First-principles data

| crystal | space group | functional | CIELAB lightness | redness (a*) | CIE 1976 b* coordinate | chroma in the CIE L*a*b* colour space |
|---|---|---|---|---|---|---|
| ZrTi2Ni9 | R-3m | r²SCAN | 85 | -2 | 0.00 | 2 |
| Pt9Si2Sb | P4/mmm | r²SCAN | 82 | -3 | 0.00 | 3 |
| rhombohedral LaYPSe | R3m | r²SCAN+rVV10 | 51 | -9 | -15 | 17 |
| orthorhombic SrIrGa2 | Cmcm | r²SCAN | 80 | -1 | 13 | 13 |
| tetragonal SrIrSiN | P4/nmm | r²SCAN | 65 | 5 | 3 | 6 |
| BaSn3 | P63/mmc | r²SCAN | 81 | 4 | -2 | 4 |
| cubic BaHg | Pm-3m | r²SCAN | 84 | -2 | -3 | 3 |
| monoclinic Rh2PdB2 | Cc | r²SCAN | 72 | 6 | 4 | 7 |
| orthorhombic Zr2CuAl | Amm2 | r²SCAN | 75 | -2 | 8 | 9 |
| tetragonal ordered Ta0.5Nb0.5Al | P4/mmm | r²SCAN | 80 | -1 | 10 | 10 |
| orthorhombic CaMgPt2P2 | Pmc21 | r²SCAN | 72 | 0.00 | 1 | 1 |
| tetragonal SrCa2YbSb2O | I4mm | r²SCAN+rVV10 | 61 | 0.00 | -5 | 5 |